Calculated properties

| Compound | Space group | Functional | Remark | Result |
|---|---|---|---|---|
| orthorhombic Sr3SnSe4 | Pmm2 | HSE06 with spin–orbit coupling | - | intrinsic σ/τ at 600 K 0.00038 ×10¹⁸ per Ω m s; intrinsic σ/τ at 900 K 0.015 ×10¹⁸ per Ω m s |
| Ag2Bi2O2SeS | P4mm | HSE06 with spin–orbit coupling | - | intrinsic σ/τ at 600 K 0.00070 ×10¹⁸ per Ω m s; intrinsic σ/τ at 900 K 0.027 ×10¹⁸ per Ω m s |
| TmAgSn | P63mc | r2SCAN with spin–orbit coupling | The undoped crystal's own electrons and holes change the coefficient by 10 μV/K or more up to 10²⁰ per cm³ at 300 K, up to 10²¹ at 600 K and up to 10²¹ at 900 K, and the second set's often at heavier doping and lower temperature too. Those values, of which some even have their sign reversed, hang on the overlap, and on giving electrons and holes the same relaxation time. r2SCAN can close a real gap. In the DFT code and without spin-orbit coupling, HSE06 gives these bands no gap | relaxation-time-normalized electrical conductivity of the undoped crystal parallel to the a axis at 300 K 110 ×10¹⁸ per Ω m s; relaxation-time-normalized electrical conductivity of the undoped crystal parallel to the a axis at 600 K 110 ×10¹⁸ per Ω m s; relaxation-time-normalized electrical conductivity of the undoped crystal parallel to the a axis at 900 K 110 ×10¹⁸ per Ω m s; undoped electrical conductivity over relaxation time along the c axis at 300 K 41 ×10¹⁸ per Ω m s; undoped electrical conductivity over relaxation time along the c axis at 600 K 42 ×10¹⁸ per Ω m s; undoped electrical conductivity over relaxation time along the c axis at 900 K 44 ×10¹⁸ per Ω m s |
| Zr2TlC | P63/mmc | HSE06 with spin–orbit coupling | - | relaxation-time-normalized electrical conductivity of the undoped crystal parallel to the a axis at 300 K 470 ×10¹⁸ per Ω m s; relaxation-time-normalized electrical conductivity of the undoped crystal parallel to the a axis at 600 K 470 ×10¹⁸ per Ω m s; relaxation-time-normalized electrical conductivity of the undoped crystal parallel to the a axis at 900 K 460 ×10¹⁸ per Ω m s; undoped electrical conductivity over relaxation time along the c axis at 300 K 65 ×10¹⁸ per Ω m s; undoped electrical conductivity over relaxation time along the c axis at 600 K 64 ×10¹⁸ per Ω m s; undoped electrical conductivity over relaxation time along the c axis at 900 K 64 ×10¹⁸ per Ω m s |
| HfTiSe4 | P2/m | HSE06 with spin–orbit coupling | - | intrinsic σ/τ at 300 K 0.012 ×10¹⁸ per Ω m s; intrinsic σ/τ at 600 K 0.51 ×10¹⁸ per Ω m s; intrinsic σ/τ at 900 K 2.4 ×10¹⁸ per Ω m s |
| orthorhombic AgInSe2 | Pna2_1 | HSE06 with spin–orbit coupling | - | relaxation-time-normalized electrical conductivity of the undoped crystal parallel to the a axis at 600 K 0.00023 ×10¹⁸ per Ω m s; relaxation-time-normalized electrical conductivity of the undoped crystal parallel to the a axis at 900 K 0.011 ×10¹⁸ per Ω m s; intrinsic σ/τ along b at 600 K 0.00021 ×10¹⁸ per Ω m s; intrinsic σ/τ along b at 900 K 0.010 ×10¹⁸ per Ω m s; undoped electrical conductivity over relaxation time along the c axis at 600 K 0.00024 ×10¹⁸ per Ω m s; undoped electrical conductivity over relaxation time along the c axis at 900 K 0.011 ×10¹⁸ per Ω m s |
| rhombohedral As2Te2Se | R-3m | r2SCAN with spin–orbit coupling | The undoped crystal's own electrons and holes change the coefficient by 10 μV/K or more up to 10¹⁸ per cm³ at 600 K and up to 10¹⁹ at 900 K, and the second set's often at heavier doping and lower temperature too. Those values, of which some even have their sign reversed, hang on the gap, and on giving electrons and holes the same relaxation time. r2SCAN usually makes a gap too narrow. HSE06 gives these bands a gap of 0.61 eV | relaxation-time-normalized electrical conductivity of the undoped crystal parallel to the a axis at 300 K 0.00058 ×10¹⁸ per Ω m s; relaxation-time-normalized electrical conductivity of the undoped crystal parallel to the a axis at 900 K 1.1 ×10¹⁸ per Ω m s; undoped electrical conductivity over relaxation time along the c axis at 300 K 0.00021 ×10¹⁸ per Ω m s; undoped electrical conductivity over relaxation time along the c axis at 600 K 0.046 ×10¹⁸ per Ω m s; undoped electrical conductivity over relaxation time along the c axis at 900 K 0.43 ×10¹⁸ per Ω m s |
| CrB-type SrGe | Cmcm | r2SCAN with spin–orbit coupling | The undoped crystal's own electrons and holes change the coefficient by 10 μV/K or more up to 10²¹ per cm³ at 300 K, up to 10²¹ at 600 K and up to 10²¹ at 900 K, and the second set's often at heavier doping and lower temperature too. Those values, of which some even have their sign reversed, hang on the overlap, and on giving electrons and holes the same relaxation time. r2SCAN can close a real gap | relaxation-time-normalized electrical conductivity of the undoped crystal parallel to the a axis at 300 K 130 ×10¹⁸ per Ω m s; relaxation-time-normalized electrical conductivity of the undoped crystal parallel to the a axis at 600 K 130 ×10¹⁸ per Ω m s; relaxation-time-normalized electrical conductivity of the undoped crystal parallel to the a axis at 900 K 130 ×10¹⁸ per Ω m s; intrinsic σ/τ along b at 300 K 47 ×10¹⁸ per Ω m s; intrinsic σ/τ along b at 600 K 48 ×10¹⁸ per Ω m s; intrinsic σ/τ along b at 900 K 49 ×10¹⁸ per Ω m s |
| Cu2AlBSe4 | I-4 | r2SCAN with spin–orbit coupling | - | intrinsic σ/τ at 900 K 8.5e-05 ×10¹⁸ per Ω m s |
| orthorhombic Zr6O11 | Pmm2 | HSE06 with spin–orbit coupling | - | relaxation-time-normalized electrical conductivity of the undoped crystal parallel to the a axis at 600 K 0.00018 ×10¹⁸ per Ω m s; relaxation-time-normalized electrical conductivity of the undoped crystal parallel to the a axis at 900 K 0.011 ×10¹⁸ per Ω m s; intrinsic σ/τ along b at 600 K 0.00011 ×10¹⁸ per Ω m s; intrinsic σ/τ along b at 900 K 0.0069 ×10¹⁸ per Ω m s |
| hexagonal MoN2 | P6_3/mmc | HSE06 with spin–orbit coupling | - | intrinsic σ/τ at 900 K 0.0017 ×10¹⁸ per Ω m s |
| CaSnSeS | Pmm2 | r2SCAN with spin–orbit coupling | The undoped crystal's own electrons and holes change the coefficient by 10 μV/K or more up to 10¹⁸ per cm³ at 300 K, up to 10¹⁹ at 600 K and up to 10¹⁹ at 900 K, and the second set's often at heavier doping and lower temperature too. Those values hang on the gap, and on giving electrons and holes the same relaxation time. r2SCAN usually makes a gap too narrow. HSE06 gives these bands a gap of 0.13 eV | relaxation-time-normalized electrical conductivity of the undoped crystal parallel to the a axis at 300 K 0.35 ×10¹⁸ per Ω m s; relaxation-time-normalized electrical conductivity of the undoped crystal parallel to the a axis at 600 K 1.1 ×10¹⁸ per Ω m s; relaxation-time-normalized electrical conductivity of the undoped crystal parallel to the a axis at 900 K 2.4 ×10¹⁸ per Ω m s; intrinsic σ/τ along b at 300 K 0.45 ×10¹⁸ per Ω m s; intrinsic σ/τ along b at 600 K 1.5 ×10¹⁸ per Ω m s; intrinsic σ/τ along b at 900 K 3.1 ×10¹⁸ per Ω m s |
| rhombohedral CdGa4Sb4S | R3m | r2SCAN with spin–orbit coupling | The undoped crystal's own electrons and holes change the coefficient by 10 μV/K or more up to 10¹⁸ per cm³ at 600 K and up to 10¹⁹ at 900 K, and the second set's often at heavier doping and lower temperature too. Those values, of which some even have their sign reversed, hang on the gap, and on giving electrons and holes the same relaxation time. r2SCAN usually makes a gap too narrow. HSE06 gives these bands a gap of 0.55 eV | relaxation-time-normalized electrical conductivity of the undoped crystal parallel to the a axis at 300 K 0.0091 ×10¹⁸ per Ω m s; relaxation-time-normalized electrical conductivity of the undoped crystal parallel to the a axis at 600 K 0.19 ×10¹⁸ per Ω m s; relaxation-time-normalized electrical conductivity of the undoped crystal parallel to the a axis at 900 K 0.68 ×10¹⁸ per Ω m s; undoped electrical conductivity over relaxation time along the c axis at 300 K 0.0048 ×10¹⁸ per Ω m s; undoped electrical conductivity over relaxation time along the c axis at 600 K 0.10 ×10¹⁸ per Ω m s; undoped electrical conductivity over relaxation time along the c axis at 900 K 0.31 ×10¹⁸ per Ω m s |
| triclinic ordered Ge0.3125Si0.6875 | P1 | HSE06 with spin–orbit coupling | - | ratio of electrical conductivity to relaxation time along the highest-conductivity axis at 600 K without doping 0.00044 ×10¹⁸ per Ω m s; ratio of electrical conductivity to relaxation time along the highest-conductivity axis at 900 K without doping 0.024 ×10¹⁸ per Ω m s; electrical conductivity divided by relaxation time (undoped, second-best conducting axis, 600 K) 0.00038 ×10¹⁸ per Ω m s; electrical conductivity divided by relaxation time (undoped, second-best conducting axis, 900 K) 0.022 ×10¹⁸ per Ω m s; electrical conductivity divided by relaxation time (undoped, third-best conducting axis, 600 K) 0.00038 ×10¹⁸ per Ω m s; electrical conductivity divided by relaxation time (undoped, third-best conducting axis, 900 K) 0.021 ×10¹⁸ per Ω m s |
| orthorhombic Ba2Ge | Pnma | HSE06 with spin–orbit coupling | - | relaxation-time-normalized electrical conductivity of the undoped crystal parallel to the a axis at 300 K 0.0014 ×10¹⁸ per Ω m s; relaxation-time-normalized electrical conductivity of the undoped crystal parallel to the a axis at 600 K 0.091 ×10¹⁸ per Ω m s; relaxation-time-normalized electrical conductivity of the undoped crystal parallel to the a axis at 900 K 0.50 ×10¹⁸ per Ω m s; intrinsic σ/τ along b at 300 K 0.0033 ×10¹⁸ per Ω m s; intrinsic σ/τ along b at 600 K 0.20 ×10¹⁸ per Ω m s; intrinsic σ/τ along b at 900 K 1.0 ×10¹⁸ per Ω m s |
| Ge5Te4S | Imm2 | r2SCAN with spin–orbit coupling | The undoped crystal's own electrons and holes change the coefficient by 10 μV/K or more up to 10¹⁹ per cm³ at 600 K and up to 10¹⁹ at 900 K, and the second set's often at heavier doping and lower temperature too. Those values hang on the gap, and on giving electrons and holes the same relaxation time. r2SCAN usually makes a gap too narrow. HSE06 gives these bands a gap of 0.47 eV | intrinsic σ/τ at 300 K 0.012 ×10¹⁸ per Ω m s; intrinsic σ/τ at 600 K 0.49 ×10¹⁸ per Ω m s; intrinsic σ/τ at 900 K 2.4 ×10¹⁸ per Ω m s |